Task: estimate the PET-MAD-S 1.6 (machine-learned potential) result for fcc Pd.
Answer: unit cell volume (4 atoms) 59.56 Å³

Q: What does PET-MAD-S 1.6 (machine-learned potential) give for face-centered cubic Au?
A: The unit cell volume (4 atoms) is 71.27 Å³.

Task: estimate the PET-OMat-S (machine-learned potential) result for the Ir-Rh-Pt compound Ir2RhPt12 in I4/m.
Answer: volume of the unit cell 460.7 Å³ and number of formula units Z 2

Q: What does r2SCAN give for BiInTe2 (bismuth indium telluride) in R3m?
A: The unit cell volume (hexagonal axes) is 427.6 Å³ and the number of atoms in the cell is 12.

Q: What does r2SCAN give for AlAs2InS2Zn2 in P21?
A: The unit cell volume (16 atoms) is 360.2 Å³ and the volume per atom is 22.51 Å³.

Task: estimate the r2SCAN result for SrCa2Ga6 in P6/mmm.
Answer: unit cell volume 214.9 Å³, number of atoms in the cell 9 and volume per atom 23.88 Å³

Q: What does PBE give for CoGePtSi in P21?
A: The cell volume is 113.8 Å³ and the number of atoms in the cell is 8.

Task: estimate the PBEsol result for ZrNb2Co4Ge4 in Immm.
Answer: cell volume V (Z = 2) 305.3 Å³

Q: What does LDA give for VCoSi (vanadium cobalt silicide) in F-43m?
A: The volume of the conventional unit cell is 150.9 Å³ and the number of atoms in the cell is 12.

Q: What does r2SCAN give for GdSbTe3 in R3m?
A: The cell volume (hexagonal axes) is 523.4 Å³, the number of formula units Z is 3 and the volume per atom is 34.89 Å³.

Task: estimate the LDA result for MnCo3 in Pm-3m.
Answer: unit cell volume 39.15 Å³ and number of formula units Z 1

Task: estimate the optPBE-vdW result for Ba2TiSnO6 in P4/mmm.
Answer: unit cell volume 138.6 Å³, number of formula units Z 1 and volume per atom 13.86 Å³